Calculated properties

monoclinic AlNbO₄ [No. 12] by r²SCAN+D3(BJ)-ATM → conventional cell volume 280.8 Å³, number of atoms in the cell 24
α-Tb by revTPSS → cell volume (2 atoms) 61.90 Å³
intermetallic CrRh₄ [No. 87] by PBEsol → unit cell volume 131.7 Å³, number of formula units Z 2, volume per atom 13.17 Å³
Pt2AgAu5 [I4/mmm] by PBEsol → volume of the conventional unit cell 262.4 Å³, number of atoms in the cell 16, volume per atom 16.40 Å³
intermetallic Zr₄Ru [No. 166] by PBEsol → unit cell volume (hexagonal axes, Z = 3) 296.5 Å³
tantalum telluride TaTe₄ [No. 124] by PET-OMAD-S (machine-learned potential) → unit cell volume 288.4 Å³, number of atoms in the cell 10, volume per atom 28.84 Å³
B-Ta2O5 [C2/c] by TM → unit cell volume 335.8 Å³, number of atoms in the cell 28
zirconium titanium nitride ZrTi₃N₄ [No. 12] by PBEsol → unit cell volume 159.4 Å³, number of formula units Z 2, volume per atom 9.959 Å³
Ga₃PTe₃ [No. 20] by HSE06 → volume of the unit cell 1550 Å³, number of atoms in the cell 56
intermetallic Ti₂WZn [No. 225] by LDA → volume of the conventional unit cell 236.6 Å³, number of atoms in the cell 16
intermetallic CoIr₂ [No. 166] by r2SCAN → cell volume (hexagonal axes) 239.4 Å³, number of formula units Z 6
CsKNaSb [P-3m1] by MACE-MPA-0 (machine-learned potential) → volume of the conventional unit cell (8 atoms) 341.7 Å³, volume per atom 42.71 Å³
intermetallic Sr₃Pt₈Sn [No. 160] by r2SCAN → conventional cell volume (hexagonal axes, 36 atoms) 703.8 Å³
Fe5CoRh2 [I4/mmm] by CHGNet 0.3.0 (machine-learned potential) → volume of the unit cell (16 atoms) 202.2 Å³
AlGe₃MoN₅ [No. 1] by r2SCAN → unit cell volume 501.6 Å³, number of formula units Z 4
rubidium gallium telluride RbGaTe₂ [No. 140] by PBE → unit cell volume 576.2 Å³, number of atoms in the cell 16
half-Heusler TiFeTe by MACE-MPA-0 (machine-learned potential) → unit-cell volume (12 atoms) 196.2 Å³, volume per atom 16.35 Å³
rubidium gold selenide RbAuSe₃ [No. 15] by r²SCAN+rVV10 → unit-cell volume 592.4 Å³, number of formula units Z 4
calcium hafnium oxide CaHfO₃ [No. 148] by SevenNet-0 (machine-learned potential) → unit cell volume (hexagonal axes, Z = 6) 412.8 Å³
zirconium nitride Zr₄N₅ [No. 12] by r2SCAN → unit cell volume 513.0 Å³, number of atoms in the cell 36
Na6AsPS8 [Pm] by HSE06 → volume of the unit cell (Z = 1) 425.1 Å³
Hg₃SSe₂ [No. 15] by r2SCAN → unit-cell volume (Z = 4) 670.9 Å³
Zn4SSeTe2 [I-42m] by PBEsol → cell volume V 386.0 Å³, number of atoms in the cell 16, volume per atom 24.13 Å³
C₈H₈O₂ [No. 14] by r²SCAN+rVV10 → unit cell volume (72 atoms) 653.0 Å³, volume per atom 9.070 Å³
nickel germanide NiGe [No. 12] by r²SCAN+rVV10 → unit cell volume 209.8 Å³, number of formula units Z 8, volume per atom 13.11 Å³
Cs5Li3Al6TiF30 [Cm] by r2SCAN → cell volume V (Z = 2) 1445 Å³
niobium chloride NbCl₄ [No. 12] by PBE+D3(BJ) → volume of the conventional unit cell (Z = 4) 487.9 Å³
gallium oxide Ga₂O₃ [No. 152] by PBEsol → unit cell volume 199.5 Å³, number of formula units Z 3
intermetallic Mo₂Au [No. 139] by r2SCAN → cell volume V 96.89 Å³, number of formula units Z 2, volume per atom 16.15 Å³
RbCO₂F [No. 62] by r2SCAN → cell volume V 356.8 Å³, number of atoms in the cell 20
intermetallic ScRhNiIn [No. 216] by PBEsol → volume of the unit cell (16 atoms) 249.0 Å³
intermetallic V₂IrPd₅ [No. 38] by r2SCAN → volume of the conventional unit cell 229.3 Å³, number of formula units Z 2